PET-OMat-S+D3(BJ) (machine-learned potential) predicts that InS (space group P-6m2) has a volume of the conventional unit cell of 209.3 Å³ and a number of atoms in the cell of 8.